| formula | space group | theory | result |
|---|---|---|---|
| Sc6Co2Ge | Immm | r2SCAN | magnetic moment per formula unit 0.00 μB |
| CsPt2 | Cmmm | PBE | net magnetisation 0.00 μB per formula unit |
| NiCuAl2 | Fm-3m | PBE | total spin moment 0.00 μB/formula unit |
| BaPd2Ga2 | P2_1/c | r2SCAN | magnetic moment per formula unit 0.00 μB |
| Mg2Ru5Sn2Sb | R-3m | r2SCAN | total magnetic moment 0.00 μB per formula unit |
| Rh4Cd3Sn | Im-3m | r2SCAN | magnetic moment per formula unit 0.00 μB |
| FeNi5 | C2/m | r2SCAN | net magnetic moment 6.49 μB/formula unit |
| CaPtGa2 | Cmcm | r2SCAN | total spin moment 0.00 μB per formula unit |
| Na2PaU2S6 | C2/m | r2SCAN+rVV10 | magnetic moment 7.00 μB per formula unit |
| MoCr2C2 | Pnma | r2SCAN | net moment 0.00 μB/formula unit |
| ScMoRu2 | Fm-3m | r2SCAN+rVV10 | net magnetisation per formula unit 0.00 Bohr magnetons |
| CaNH (calcium imide) | R3m | optB86b-vdW | total spin moment per formula unit 0.00 μB |
| MnAs2 | Pnnm | PBEsol | magnetic moment 1.00 μB per formula unit |
| Zr2RuGa3 | Pm | r2SCAN | net magnetisation 0.00 μB per formula unit |
| RuSn | P2_13 | r2SCAN | net magnetisation 0.00 μB per formula unit |
| YPb | I4_1/amd | r2SCAN | total spin moment 0.00 μB per formula unit |